{"compound": "ThIrAl(10-10)", "space_group": "P-62m", "system": "6.2 Å film", "method": "HSE06", "remark": "doubtful: it includes the strain energy of another functional's geometry", "surface energy [J/m2]": 1.58}
{"compound": "La2Zr2O7", "space_group": "C2/m", "system": "native zirconium interstitial, in the growth that favours it most", "method": "r2SCAN with HSE06 band edges", "remark": "further charges may be stable", "formation energy with Fermi level at valence band top (charge -2) [eV]": 14.27, "formation energy with Fermi level at valence band top (charge -3) [eV]": 19.85, "formation energy with Fermi level at valence band top (charge -4) [eV]": 26.04}
{"compound": "Pd2TiIn", "space_group": "Fm-3m", "method": "r²SCAN", "density [g/cm³]": 9.51, "energy above competing phases [meV/atom]": -26, "cohesive energy [eV/atom]": 4.44, "states at Fermi level [per eV per atom]": 0.84}
{"compound": "NiGaCr4S8", "space_group": "F-43m", "method": "r2SCAN and PBEsol+U", "remark": "signs depend on the cell's orientation", "piezoelectric strain coefficient (d14) [pC/N]": 0.6}